Simulation summary

CsK4Pd3F12 [Im-3] by r2SCAN meta-GGA => mean Bader basin volume (Cs) 37.3 Å³, mean Bader basin volume (K) 19.0 Å³, mean Bader basin volume (Pd) 19.5 Å³, mean Bader basin volume (F) 16.6 Å³